Simulation summary

PBE+SOC run on CsCl-type HfRu finished: cell volume V (Z = 1) = 34.09 Å³
DFT-r2SCAN run on SrAg6Al6 (#71) finished: cell volume V (26 atoms) = 467.7 Å³
DFT-r2SCAN run on chalcopyrite AIS (#122) finished: cell volume V = 393.4 Å³, number of atoms in the cell = 16
DFT-r2SCAN run on Pt5HgAs (P4/mmm) finished: cell volume V (7 atoms) = 115.9 Å³, volume per atom = 16.55 Å³
DFT-r2SCAN run on LaYAgZn (#216) finished: cell volume V = 406.5 Å³, number of atoms in the cell = 16
DFT (LDA) run on InSnTe (#166) finished: cell volume V (hexagonal axes, Z = 6) = 621.5 Å³, volume per atom = 34.53 Å³
DFT (LDA) run on B2CTe (#122) finished: cell volume V = 176.4 Å³, number of formula units Z = 4, volume per atom = 11.02 Å³
r2SCAN+rVV10 run on CrMoTe4 (P1) finished: cell volume V = 626.6 Å³, number of formula units Z = 4
DFT-PBEsol run on Ti3MoSi4 (#47) finished: cell volume V (Z = 1) = 113.1 Å³, volume per atom = 14.13 Å³
PBE+D3(BJ) run on TaSnSe4 (#164) finished: cell volume V (6 atoms) = 139.8 Å³
r2SCAN+D3(BJ) run on C5H4N2O3S2 (P-1) finished: cell volume V (32 atoms) = 345.1 Å³
DFT-PBE run on Cd4SSe2Te (#156) finished: cell volume V = 240.9 Å³, number of formula units Z = 1
DFT-PBEsol run on MgZrRuRh (#99) finished: cell volume V = 63.58 Å³, number of atoms in the cell = 4, volume per atom = 15.89 Å³
RPBE run on Al5InP6 (#157) finished: cell volume V (12 atoms) = 265.0 Å³, volume per atom = 22.09 Å³
DFT-r2SCAN run on NaLi2MoO4 (#112) finished: cell volume V = 197.8 Å³, number of atoms in the cell = 16
PBEsol+D3(BJ) run on InAlP2 (#156) finished: cell volume V = 90.29 Å³, number of formula units Z = 1
MACE-MPA-0 (machine-learned potential) run on KRb3In4Pb2Sn2 (I4mm) finished: cell volume V = 902.7 Å³, number of formula units Z = 2, volume per atom = 37.61 Å³
PET-OMat-S (machine-learned potential) run on TaNb3Se3S3 (#6) finished: cell volume V = 195.7 Å³, number of atoms in the cell = 10, volume per atom = 19.57 Å³
r2SCAN+rVV10 run on trichloroethane (#14) finished: cell volume V (Z = 4) = 478.4 Å³, volume per atom = 14.95 Å³
HSE06+D3(BJ) run on Nb2O2I3Br (P1) finished: cell volume V = 197.8 Å³, number of formula units Z = 1
DFT-r2SCAN run on LiIrB (#70) finished: cell volume V = 588.0 Å³, number of formula units Z = 16
DFT-PBEsol run on VWO5 (#107) finished: cell volume V (14 atoms) = 231.0 Å³
MACE-MPA-0 (machine-learned potential) run on V3Co2 (#15) finished: cell volume V (20 atoms) = 241.4 Å³
DFT-PBE run on CoMo3N4 (P-3m1) finished: cell volume V = 78.24 Å³, number of formula units Z = 1